Compound & Space group & Case & Theory & Remark & Largest eigenvalue of κ$_{lat}$ (r2SCAN+U, phonon BTE, T = 300 K) [W/(m·K)] & Orientation-averaged κ$_{ph}$ at 300 K with all elements monoisotopic (Boltzmann transport, r2SCAN with a Hubbard U correction) [W/(m·K)] & Lattice thermal conductivity along the a axis at 300 K from the Boltzmann transport equation with r2SCAN+U [W/(m·K)] & b-axis κ$_L$ at 300 K from the phonon BTE with r2SCAN+U [W/(m·K)] & c-axis lattice thermal conductivity at 300 K from the Boltzmann transport equation with r2SCAN+U [W/(m·K)] \\
\hline
V$_2$FeMgO$_7$ & Cc, #9 & temperature: 300 & r2SCAN+U & without scattering by spins & 2.74 & 2.27 & 1.93 & 2.25 & 2.33 \\